{"formula": "stannite Cu₂HgSnS₄", "case": "Cu_Hg", "xc": "r2SCAN with HSE06 band edges", "number of unpaired electrons in the 0 charge state": 1, "number of unpaired electrons in the -1 charge state": 0.00}
{"formula": "Fe₅Rh₂Pd₂ intermetallic", "sg": "#12", "xc": "r2SCAN meta-GGA", "iron 3d density of states at the Fermi energy per eV per iron atom": 0.69, "rhodium 4d density of states at the Fermi energy per eV per rhodium atom": 0.61, "palladium 4d density of states at the Fermi energy per eV per palladium atom": 0.34}
{"formula": "zinc hydroxyfluoride", "sg": "#62", "case": "mobile electrons", "xc": "r2SCAN + SOC", "highest power factor normalised by the relaxation time at room temperature [×10¹⁰ W/(m K² s)]": 2.7, "highest power factor normalised by the relaxation time at 600 K [×10¹⁰ W/(m K² s)]": 7.5, "highest power factor normalised by the relaxation time at 900 K [×10¹⁰ W/(m K² s)]": 14}
{"formula": "copper indium zirconium selenide (CuInZrSe₃)", "sg": "#63", "xc": "r2SCAN shifted to the HSE06 gap", "theoretical E_onset − Eg [eV]": 0.22, "photon energy hν at the 10 per micron onset of direct absorption [eV]": 1.85, "direct absorption coefficient at 589 nm [per μm]": 15, "photovoltaic efficiency limit of a 0.5 μm film from direct optical transitions [%]": 23.1}